SrIrGe2 (No. 63); r²SCAN; ε_2 at 3 eV excluding the intraband (Drude) term 9.3; ε_2 at 5 eV excluding the intraband (Drude) term 7.9
Ca2PdIn3 (No. 25); r²SCAN; ε_2 at 0.5 eV excluding the intraband (Drude) term 21; ε_2 at 0.75 eV excluding the intraband (Drude) term 24; ε_2 at 1 eV excluding the intraband (Drude) term 24; ε_2 at 1.25 eV excluding the intraband (Drude) term 14; ε_2 at 1.5 eV excluding the intraband (Drude) term 20; ε_2 at 2 eV excluding the intraband (Drude) term 20
LaAu2AlSi (P4/nmm); r²SCAN; ε_2 at 3 eV excluding the intraband (Drude) term 12; ε_2 at 5 eV excluding the intraband (Drude) term 8.5
SrScIn2 (P4/mmm); r²SCAN; ε_2 at 3 eV excluding the intraband (Drude) term 13; ε_2 at 5 eV excluding the intraband (Drude) term 3.7
Mg6Ag5 (No. 71); r²SCAN; ε_2 at 3 eV excluding the intraband (Drude) term 4.4; ε_2 at 5 eV excluding the intraband (Drude) term 2.0
Y4InN3 (No. 194); r²SCAN; ε_2 at 3 eV excluding the intraband (Drude) term 5.0; ε_2 at 5 eV excluding the intraband (Drude) term 5.9
NbIn (No. 11); r²SCAN; ε_2 at 0.5 eV excluding the intraband (Drude) term 52; ε_2 at 0.75 eV excluding the intraband (Drude) term 40; ε_2 at 1 eV excluding the intraband (Drude) term 27; ε_2 at 1.25 eV excluding the intraband (Drude) term 29; ε_2 at 1.5 eV excluding the intraband (Drude) term 24; ε_2 at 2 eV excluding the intraband (Drude) term 24
ScZrFe2 (Fm-3m); r²SCAN; ε_2 at 3 eV excluding the intraband (Drude) term 16; ε_2 at 5 eV excluding the intraband (Drude) term 10
Ni2CuZn8 (No. 12); r²SCAN; ε_2 at 0.5 eV excluding the intraband (Drude) term 79; ε_2 at 0.75 eV excluding the intraband (Drude) term 43; ε_2 at 1 eV excluding the intraband (Drude) term 24; ε_2 at 1.25 eV excluding the intraband (Drude) term 18; ε_2 at 1.5 eV excluding the intraband (Drude) term 18; ε_2 at 2 eV excluding the intraband (Drude) term 21
TaNiPd2 (Pmmn); r²SCAN; ε_2 at 0.5 eV excluding the intraband (Drude) term 33; ε_2 at 0.75 eV excluding the intraband (Drude) term 25; ε_2 at 1 eV excluding the intraband (Drude) term 28; ε_2 at 1.25 eV excluding the intraband (Drude) term 24; ε_2 at 1.5 eV excluding the intraband (Drude) term 27; ε_2 at 2 eV excluding the intraband (Drude) term 30
Pt5SnGe (P4/mmm); r²SCAN; ε_2 at 3 eV excluding the intraband (Drude) term 15; ε_2 at 5 eV excluding the intraband (Drude) term 7.1
Sc2Ru12P7 (No. 174); r²SCAN; ε_2 at 0.5 eV excluding the intraband (Drude) term 38; ε_2 at 0.75 eV excluding the intraband (Drude) term 40; ε_2 at 1 eV excluding the intraband (Drude) term 30; ε_2 at 1.25 eV excluding the intraband (Drude) term 32; ε_2 at 1.5 eV excluding the intraband (Drude) term 30; ε_2 at 2 eV excluding the intraband (Drude) term 25